First-principles data

crystal  space group  system  functional  remark  result
Ba-Sr-Zn compound Ba2SrZn6  P6/mmm  -  DFT-r2SCAN  -  n(Ba 5p) per atom summed over filled states 6.0; mean energy of the filled barium 5p states measured from the Fermi level -13.87 eV; n(Zn 3d) per atom summed over filled states 10; mean energy of the filled zinc 3d states measured from the Fermi level -7.37 eV
Li3VS4 (lithium vanadium sulfide)  I-42m  -  DFT-r2SCAN  -  formation enthalpy -1.24 eV atom⁻¹
La-Ru-Pd compound La3RuPd  P-1  -  DFT-r2SCAN  -  plasma frequency 2.41 eV; vF,rms 2.89 ×10⁵ m/s; ρλ 25.9 ×10⁻¹⁶ Ω m²; smallest intraband plasma frequency 2.20 eV; maximum plasma frequency 2.60 eV; ρλ product along the best axis 22.5 ×10⁻¹⁶ Ω m²
Ba3HfSn2O9  P-3m1  -  DFT-r2SCAN  -  r.m.s. amplitude of thermal vibration of Ba along the c-axis at T = 298 K 0.075 angstrom; Ba RMS displacement ⊥ c at 298 K 0.075 angstrom; r.m.s. amplitude of thermal vibration of Hf along the c-axis at T = 298 K 0.052 angstrom; Hf RMS displacement ⊥ c at 298 K 0.052 angstrom; r.m.s. amplitude of thermal vibration of Sn along the c-axis at T = 298 K 0.050 angstrom; Sn RMS displacement ⊥ c at 298 K 0.050 angstrom
YSc6InN8 (yttrium scandium indium nitride)  P4/mmm  -  DFT-HSE06  -  calculated width of the largest electronic gap close to EF 1.249 eV; calculated energy of the lowest unoccupied state relative to the highest occupied state 1.249 eV
Sr2Zn2Ge  C2/m  -  DFT-r2SCAN  -  Bader volume averaged over Sr sites 21.8 Å^3; Bader volume averaged over Zn sites 29.2 Å^3; Bader volume averaged over Ge sites 33.5 Å^3
orthorhombic chromium orthovanadate  -  -  PBEsol, on the structure from r2SCAN+U  -  electronic dielectric constant calculated with PBEsol 6.97
tin(IV) sulfide  Fd-3m  S-on-Sn antisite defect (SSn)  DFT-HSE06  further charges may be stable  (0/+) thermodynamic transition level above the valence band edge 0.70 eV; (0/+) thermodynamic transition level below the conduction band edge 1.37 eV
Cd3S2Se  Pmn21  -  DFT-r2SCAN  -  lowest ω_opt(Γ) (< 0 if imaginary) 31.58 cm-1; κl,avg (300 K) 7.029 W/(m K); mean phonon thermal conductivity κph at room temperature, excluding phonon-isotope scattering 7.187 W/(m K)
AuScO2 (gold scandium oxide)  R-3m  -  DFT-r2SCAN  -  calculated min. direct gap 2.28 eV
La-Ru-Pt compound La5Ru2Pt2  Cmce  -  DFT-r2SCAN  -  Vzz(Ru) -6.50 ×10²¹ V/m²; Ru quadrupolar asymmetry parameter ηQ 0.17; modulus of the ruthenium nuclear quadrupole coupling e²Qq/h 72.3 MHz; max. NQR freq. (Ru) 21.6 MHz
Cu2CdSiTe2S2  Fmm2  -  r2SCAN+SOC  The undoped crystal's own electrons and holes change the coefficient by 10 μV/K or more up to 10¹⁸ per cm³ at 600 K and up to 10¹⁹ at 900 K, and the second set's often at heavier doping and lower temperature too. Those values, of which some even have their sign reversed, hang on the gap, and on giving electrons and holes the same relaxation time. r2SCAN usually makes a gap too narrow. HSE06 gives these bands a gap of 1.14 eV  Seebeck coefficient S (undoped, DOS scattering, 600 K) -524 μV K⁻¹; Seebeck coefficient S (undoped, DOS scattering, 900 K) -363 μV K⁻¹